Computed values

ordered NbSe0.25S0.75 (space group P-6m2, hexagonal) was studied in PBEsol, where its unit cell volume (8 atoms) equals 125.9 Å³.
Tc2VTi (space group Fm-3m, cubic) was studied in r2SCAN, where its unit cell volume (Z = 4) equals 226.1 Å³.
tetragonal TiBaO3 (space group P4mm, tetragonal) was studied in revPBE+U, where its unit cell volume (5 atoms) equals 68.84 Å³.
Al4Ga3InAs8 (space group C2, monoclinic) was studied in PBEsol, where its cell volume V equals 754.7 Å³ and its number of formula units Z equals 2.
Within PET-OMat-S (machine-learned potential), NbPt7 (space group Fm-3m) is found to have a unit-cell volume (Z = 4) of 506.2 Å³.
HgCa2F6 (space group Immm, orthorhombic) was studied in PBEsol, where its volume of the unit cell equals 245.1 Å³ and its number of formula units Z equals 2.
NbRbF6 (space group Fm-3m, cubic) was studied in r2SCAN, where its unit cell volume equals 840.3 Å³ and its number of atoms in the cell equals 32.
Cd3NbAu4 (space group P4/mmm) was studied in HISS, where its cell volume (Z = 1) equals 146.7 Å³ and its volume per atom equals 18.33 Å³.